We ran CHGNet 0.3.0+D3(BJ) (machine-learned potential) on 3R-molybdenum disulphide (No. 160) and found that its volume of the conventional unit cell (hexagonal axes, Z = 3) is 157.0 Å³. We ran r2SCAN+U on FeTaO4 (Pmma) and found that its unit-cell volume (Z = 2) is 150.2 Å³. When Sn2ZnO3 (No. 31) is calculated with DFT-HSE06, the cell volume (12 atoms) is 239.6 Å³ and the volume per atom is 19.97 Å³. We ran mBEEF on LaY2RhPd2Ge3 (No. 38) and found that its unit cell volume (18 atoms) is 352.5 Å³. We ran DFT-r2SCAN on Cu3MnFeS4 (No. 121) and found that its unit cell volume (36 atoms) is 627.1 Å³ and its volume per atom is 17.42 Å³. We ran r2SCAN+U on Ba2CuZnFe2F14 (No. 15) and found that its unit cell volume (80 atoms) is 1053 Å³ and its volume per atom is 13.16 Å³. We ran DFT-PBEsol on TiGaP (No. 189) and found that its conventional cell volume is 134.7 Å³ and its number of atoms in the cell is 9. When Ni2CoTe2 (P21/m) is calculated with DFT-PBE, the unit cell volume is 176.6 Å³ and the number of formula units Z is 2. When sodium trisulfide (No. 36) is calculated with DFT-r2SCAN, the unit-cell volume (Z = 4) is 423.8 Å³. When Rb2NaAlCl6 (No. 225) is calculated with PET-OMat-S+D3(BJ) (machine-learned potential), the unit cell volume (40 atoms) is 1028 Å³. When iron aluminate (No. 141) is calculated with r2SCAN+U, the unit-cell volume is 271.0 Å³ and the number of formula units Z is 4. We ran DFT-PBEsol on Sc6ZnS2 (P-62m) and found that its volume of the conventional unit cell (9 atoms) is 165.4 Å³.